Co1 Ni2 (space group C2/m)
functional: OFR2
net magnetic moment: 2.97 μB per formula unit

Al2 In1 O6 Sc1 (space group Pna21)
functional: DFT (r2SCAN)
net magnetic moment: 0.00 μB per formula unit

FeSc2GaO6 (space group P-6m2)
functional: r²SCAN+U
net magnetic moment: 0.00 μB per formula unit

Au1 Gd1 Sn1 (space group P63mc)
functional: DFT-PBEsol
remark: other calculations of this phase find no net moment
net magnetic moment: 7.00 μB per formula unit

Sr2ScAsO6 (space group Fm-3m)
functional: DFT (r2SCAN)
net magnetic moment: 0.00 μB per formula unit

LiTiSi2O6 clinopyroxene (space group C2/c)
functional: DFT-PBEsol
net magnetic moment: 1.0 μB per formula unit

Si1 W1 (space group P4/nmm)
functional: DFT (r2SCAN)
net magnetic moment: 0.00 μB per formula unit

B3 La4 Li1 N6 (space group Im-3m)
functional: DFT-PBE
net magnetic moment: 0.00 μB per formula unit

Ca1 O2 Zn1 (space group Pnma)
functional: r²SCANh
net magnetic moment: 0.00 μB per formula unit

CaPb2Br6 (space group R-3m)
functional: r²SCAN+rVV10
net magnetic moment: 0.00 μB per formula unit

LiSrAl3N4 (space group P-1)
functional: DFT (r2SCAN)
net magnetic moment: 0.00 μB per formula unit

K3Bi2NpS6 (space group C2/m)
functional: r²SCAN+rVV10
net magnetic moment: 0.00 μB per formula unit

Ca1 Dy16 Hf1 S19 Se8 (space group Cm)
functional: DFT (r2SCAN)
remark: 4f moments left out
net magnetic moment: 0.00 μB per formula unit

Y4NiZn3 (space group Im-3m)
functional: DFT (r2SCAN)
net magnetic moment: 0.00 μB per formula unit

wurtzite MgTe (space group P63mc)
functional: HSE06+D3
net magnetic moment: 0.00 μB per formula unit

Pt1 Tm2 (space group Pnma)
functional: DFT (r2SCAN)
remark: 4f moments left out
net magnetic moment: 0.00 μB per formula unit

Fe4 Pd1 Pt3 (space group P-1)
functional: HSE12s
remark: another spin order may be lower
net magnetic moment: 14.98 μB per formula unit

N3 Zn5 (space group R-3m)
functional: r²SCAN+rVV10
net magnetic moment: 0.00 μB per formula unit

Cs1 Li1 Pt1 Se3 (space group P63/mmc)
functional: vdW-DF-cx
net magnetic moment: 0.00 μB per formula unit

Al6 Ge1 Os4 Zn1 (space group P2)
functional: DFT (r2SCAN)
net magnetic moment: 0.00 μB per formula unit

C2 Mo1 Ta1 (space group R-3m)
functional: r²SCAN+rVV10
net magnetic moment: 0.00 μB per formula unit

Co2 Ni5 O14 Sr1 (space group P-1)
functional: r²SCAN+U
net magnetic moment: 0.00 μB per formula unit

Co7GeF16 (space group Pm)
functional: r²SCAN+U
net magnetic moment: 3.00 μB per formula unit

Pt1 S1 (space group R-3m)
functional: vdW-DF-cx
net magnetic moment: 0.00 μB per formula unit

MgCoGe2N4 (space group Cm)
functional: DFT (LDA)
remark: another spin order may be lower
net magnetic moment: 2.15 μB per formula unit

Hf1 In1 O12 Rb4 Sb1 Zr2 (space group P3m1)
functional: DFT (r2SCAN)
net magnetic moment: 0.00 μB per formula unit

Cu1 Li1 Mo1 O4 (space group I-4)
functional: DFT (r2SCAN)
net magnetic moment: 0.00 μB per formula unit

Se1 V1 (space group P63/mmc)
functional: WC
remark: not the ground state
net magnetic moment: 2.22 μB per formula unit

Pr4 Sn1 Te3 (space group I4/mmm)
functional: DFT (r2SCAN)
remark: 4f moments left out
net magnetic moment: 0.00 μB per formula unit

As1 In1 Se1 Ta1 (space group P3m1)
functional: r²SCAN+rVV10
net magnetic moment: 0.31 μB per formula unit

K3 Pt2 S4 (space group Cmcm)
functional: r²SCAN+rVV10
net magnetic moment: 1.0 μB per formula unit

Ag1 Tb1 Te2 (space group P-421m)
functional: DFT (r2SCAN)
remark: 4f moments left out
net magnetic moment: 0.00 μB per formula unit